Simulation summary

Ru4NiCo3 in Im-3m | DFT (r2SCAN) | lowest optical phonon at the zone centre (negative if imaginary): -111.2 cm⁻¹
KHS (potassium sulfhydrate) in P2_1/m, (001) biaxial strain, ε = +1.2% | DFT-PBEsol | lowest optical phonon at the zone centre (negative if imaginary): 47.34 cm⁻¹ | mean electronic relative permittivity: 2.945 | long-wavelength refractive index (mean over directions): 1.716
L12 Rh3Nb, (111) biaxial strain, ε = -3% | DFT-PBEsol | lowest optical phonon at the zone centre (negative if imaginary): 145.2 cm⁻¹
Al4N3P in P3m1 | DFT (r2SCAN) | lowest optical phonon at the zone centre (negative if imaginary): 111.3 cm⁻¹
RuAl2 in Fddd, +0.5% biaxial strain in the (100) plane | DFT-PBEsol | lowest optical phonon at the zone centre (negative if imaginary): 133.1 cm⁻¹
Zr2B in R-3m | DFT (r2SCAN) | lowest optical phonon at the zone centre (negative if imaginary): 48.62 cm⁻¹
RuV2Ti in Immm | DFT-PBEsol | lowest optical phonon at the zone centre (negative if imaginary): 186.7 cm⁻¹ | electron-phonon coupling constant λ: 0.276 | electrons' mean free path at 300 K: 10.32 nm
AuTiSc2C in P4/mmm, at p = 4 GPa | PET-OMat-S (machine-learned potential) | lowest optical phonon at the zone centre (negative if imaginary): 77.36 cm⁻¹